Q: What does r2SCAN+rVV10 give for Ag2BaSiTe2Se2 in C2?
A: The energy above hull is 47 meV/atom, the cohesive energy is 3.73 eV/atom, the density is 5.76 g/cm³ and the formation energy with spin-orbit coupling is -0.747 eV/atom.

Task: estimate the r2SCAN+rVV10 result for SnNpK2Se4 in P2/m.
Answer: energy above hull 13 meV/atom, cohesive energy 3.97 eV/atom, density 5.24 g/cm³ and formation energy with spin-orbit coupling -1.336 eV/atom

Q: What does r2SCAN+U+rVV10 give for ordered CuBr1.5Cl0.5 in C2/m?
A: The energy above hull is 8 meV/atom and the density is 4.66 g/cm³.

Q: What does r2SCAN meta-GGA give for CrHo2O6 in C2/c (remark: 4f levels left out)?
A: The energy above hull is 35 meV/atom and the density is 7.35 g/cm³.

Task: estimate the r2SCAN+U result for CuCaRb2F6 in P4/mmm.
Answer: energy above hull 21 meV/atom and density 4.15 g/cm³

Task: estimate the r2SCAN+rVV10 result for CaFr2Br4 in I4/mmm.
Answer: energy above hull 9 meV/atom, density 4.63 g/cm³ and formation energy with spin-orbit coupling -2.156 eV/atom

Task: estimate the r2SCAN+rVV10 result for Tl2CdGeSe4 in I-42m.
Answer: energy above hull 0.0 meV/atom, cohesive energy 3.14 eV/atom, density 7.01 g/cm³ and formation energy with spin-orbit coupling -0.488 eV/atom
Measurements on it find a density of 6.995 g/cm³ (tetragonal, calculated from X-ray cell).

Task: estimate the r2SCAN meta-GGA result for Be2LiPH2 in P21/m.
Answer: energy above hull 0.0 meV/atom, cohesive energy 3.25 eV/atom and density 1.37 g/cm³

Task: estimate the r2SCAN+rVV10 result for CrSbS3 in Pnma.
Answer: energy above hull 0.0 meV/atom, cohesive energy 3.87 eV/atom, density 4.41 g/cm³ and formation energy with spin-orbit coupling -0.707 eV/atom

Task: estimate the r2SCAN+U+rVV10 result for FeAgNaBr5 in C2/c.
Answer: energy above hull 60 meV/atom and density 4.08 g/cm³

Task: estimate the r2SCAN+rVV10 result for Pu2URb2Se6 in C2/m.
Answer: energy above hull 8 meV/atom, cohesive energy 4.58 eV/atom, density 6.10 g/cm³ and formation energy with spin-orbit coupling -1.725 eV/atom

Q: What does r2SCAN+rVV10 give for FrMgP in P4/nmm?
A: The energy above hull is 0.0 meV/atom, the density is 5.14 g/cm³ and the formation energy with spin-orbit coupling is -0.775 eV/atom.

Task: estimate the r2SCAN+rVV10 result for SrRbI2Cl in P4/mmm.
Answer: energy above hull 114 meV/atom, cohesive energy 3.45 eV/atom, density 3.38 g/cm³ and formation energy with spin-orbit coupling -2.042 eV/atom

Q: What does r2SCAN meta-GGA give for K2Cu3Ge5O14 in P-1?
A: The energy above hull is 27 meV/atom, the cohesive energy is 4.62 eV/atom and the density is 4.36 g/cm³.

Q: What does r2SCAN meta-GGA give for MgPbTl2O6 in R3?
A: The energy above hull is 22 meV/atom, the cohesive energy is 3.84 eV/atom, the density is 9.30 g/cm³ and the formation energy with spin-orbit coupling is -1.223 eV/atom.

Q: What does r2SCAN meta-GGA give for PbNa in I41/acd?
A: The energy above hull is 0.0 meV/atom, the cohesive energy is 2.22 eV/atom, the density is 6.11 g/cm³ and the formation energy with spin-orbit coupling is -0.298 eV/atom.
In the lab, PbNa (I41/acd) shows a formation enthalpy of -45.9 kJ/mol (298 K).

Task: estimate the r2SCAN+rVV10 result for ordered Rb0.5Na0.5AgSe in P-3m1.
Answer: energy above hull 21 meV/atom, cohesive energy 3.04 eV/atom and density 5.38 g/cm³

Task: estimate the r2SCAN+rVV10 result for HgSnBrCl in Pm.
Answer: energy above hull 118 meV/atom, cohesive energy 2.41 eV/atom, density 5.88 g/cm³ and formation energy with spin-orbit coupling -0.641 eV/atom

Task: estimate the r2SCAN+U+rVV10 result for MnFeBr6 in C2/c.
Answer: energy above hull 37 meV/atom and density 4.43 g/cm³

Q: What does r2SCAN+rVV10 give for TlAgUS3 in Cmcm?
A: The energy above hull is 0.0 meV/atom, the cohesive energy is 4.54 eV/atom, the density is 7.34 g/cm³ and the formation energy with spin-orbit coupling is -1.058 eV/atom.

Task: estimate the r2SCAN meta-GGA result for Cd2HgO2Cl2 in C2/m.
Answer: energy above hull 0.0 meV/atom, cohesive energy 2.67 eV/atom, density 6.34 g/cm³ and formation energy with spin-orbit coupling -1.116 eV/atom

Q: What does r2SCAN+rVV10 give for Eu2SiSe4 in P21/m?
A: The energy above hull is 60 meV/atom, the cohesive energy is 4.48 eV/atom and the density is 5.82 g/cm³.

Task: estimate the r2SCAN+rVV10 result for C7H10N6O8 in C2/c.
Answer: energy above hull 73 meV/atom, cohesive energy 4.86 eV/atom and density 1.88 g/cm³

Task: estimate the r2SCAN+U result for CeZr2MoO8 in Cmmm.
Answer: energy above hull 120 meV/atom and density 5.72 g/cm³